First-principles data

compound	symmetry	system	method	mean transverse strain [%]
Ga2Se2Te	I41md	-0.5% uniaxial strain along [001]	r²SCAN	0.081
Sc2PtCu2	I4/mmm	-0.8% uniaxial strain along [110]	r²SCAN	0.215
WTiN2	P3m1, trigonal	-0.8% uniaxial strain along [1-100]	PBEsol	0.271
Bi8Te3	R-3m, rhombohedral	-1% uniaxial strain along [0001]	r2SCAN+D3(BJ)	0.244